Calculated properties

monoclinic YSc<sub>2</sub>Hf<sub>3</sub>C<sub>3</sub>N<sub>3</sub> (Cm) by r2SCAN meta-GGA -> E<sub>f</sub> -1.55 eV/atom
tetragonal Nb-Ni-Ru-Sn compound Nb<sub>2</sub>NiRuSn<sub>2</sub> (I-42d), Ga substituting for Sn (Ga<sub>Sn</sub>), at the defect's most favorable μ limit by r2SCAN with HSE06 band edges -> formation energy in the 0 charge state with the Fermi level at the valence band maximum 1.23 eV, formation energy in the -1 charge state with the Fermi level at the valence band maximum 1.23 eV
cubic Ba<sub>2</sub>GaNbO<sub>6</sub> (barium gallium niobium oxide) (Fm-3m), N substituting for O (N<sub>O</sub>), at the defect's most favorable μ limit by r2SCAN with HSE06 band edges -> formation energy in the +1 charge state with the Fermi level at the valence band maximum 1.14 eV, formation energy in the 0 charge state with the Fermi level at the valence band maximum 2.60 eV, formation energy in the -1 charge state with the Fermi level at the valence band maximum 4.32 eV
Ag4I3Br (I-42m) by r2SCAN+rVV10 shifted to the HSE06 gap -> refractive index in the long-wavelength limit 2.11, clamped-ion dielectric permittivity ε(∞) 4.46, refractive index n (λ = 589 nm) 2.23, long-wavelength refractive-index anisotropy 0.001, birefringence (λ = 589 nm) 0.002, lowest photon energy with direct absorption coefficient α<sub>dir</sub> ≥ 1 μm⁻¹ 2.46 eV
InGaO<sub>3</sub>(0001) [P6<sub>3</sub>/mmc]/palladium thiophosphate (0001) [P-3m1] stack by r2SCAN+rVV10 with HSE06 band edges -> VBO (InGaO<sub>3</sub> relative to Pd<sub>3</sub>P<sub>2</sub>S<sub>8</sub>) -0.0415 eV, CBO (InGaO<sub>3</sub> relative to Pd<sub>3</sub>P<sub>2</sub>S<sub>8</sub>) 0.732 eV
beta-gallium oxide, Al-N pair (Al<sub>Ga</sub>–N<sub>O</sub>) by r2SCAN meta-GGA (remark: Al_Ga–N_O(+3) has rearranged away from the named sites) -> metastable (+3/+2) triple donor level above the valence band 0.64 eV
MnP4O12 (Pbcn) by r2SCAN+U -> first-neighbor distance r(P–O) 1.45 Å, first-neighbor distance r(Mn–O) 1.85 Å
triclinic strontium germanate (P-1) by r2SCAN meta-GGA (remark: without LO-TO splitting) -> highest-frequency Γ mode without LO–TO splitting 850 cm⁻¹
tetragonal KNaEuNbO<sub>5</sub> (P4/nmm) by r2SCAN meta-GGA -> average phonon frequency of the K atoms 107 cm⁻¹, average phonon frequency of the Na atoms 240 cm⁻¹, average phonon frequency of the Eu atoms 131 cm⁻¹, average phonon frequency of the Nb atoms 273 cm⁻¹, average phonon frequency of the O atoms 403 cm⁻¹
orthorhombic PbLuCuSe<sub>3</sub> (lead lutetium copper selenide) (Cmcm) by r2SCAN meta-GGA (remark: elastically unstable) -> C11 118 GPa, C12 41.3 GPa, C13 26.3 GPa, C22 82.6 GPa, C23 36.4 GPa, C33 100 GPa
Ba3BiIr2O9 (C2/c) by r2SCAN meta-GGA -> C11 175 GPa, C12 84.4 GPa, C13 97.4 GPa, C22 173 GPa, C23 92.4 GPa, C33 223 GPa
Y5RhIn2 (Pbam) by r2SCAN meta-GGA -> Bader partial charge averaged over Y sites 1.43 e, Bader partial charge averaged over Rh sites -2.76 e, Bader partial charge averaged over In sites -2.20 e
hcp technetium by r2SCAN meta-GGA -> PDOS(E<sub>F</sub>) of technetium 4d orbitals per eV per atom of Tc 0.80
trigonal TiTaSi<sub>3</sub>C<sub>5</sub> (P3m1) by SevenNet-0 (machine-learned potential) -> lowest zone-centre optic mode frequency (negative when imaginary) 66.40 cm⁻¹
triclinic C<sub>6</sub>H<sub>4</sub>ClN<sub>3</sub> (P-1), 1.5 GPa by HSE06+BSE -> E<sub>b</sub>^exc of the direct-exciton ground state 1.144 eV, E<sub>X</sub> (lowest bright state) 2.720 eV
rhombohedral antimony selenide (R-3m) by r2SCAN+rVV10 -> B/G 1.61, longitudinal sound velocity v<sub>L</sub> 3.33 km/s, transverse wave speed c<sub>T</sub> 1.94 km/s, average sound speed v<sub>avg</sub> 2.16 km/s, T<sub>D</sub> 213 K, minimal lattice thermal conductivity (k<sub>min</sub>) 0.44 W/m·K [expt.: Sb2Se3 (Pnma): Debye temperature 240 K (80 K)]